[DFT-r2SCAN] monoclinic zirconium triselenide (ZrSe3) (P2_1/m, No. 11): cell volume (8 atoms) = 199.8 Å³
[DFT-r2SCAN] trigonal Cl6 Mn2 Sr1 (P-31m, No. 162): cell volume (9 atoms) = 232.3 Å³
[r²SCAN+U] monoclinic Cl4 I2 Mn1 Tc1 (C2, No. 5): cell volume (16 atoms) = 482.2 Å³
[r²SCAN+rVV10] Tl2ZnCl8 (C2/m): cell volume (Z = 2) = 569.8 Å³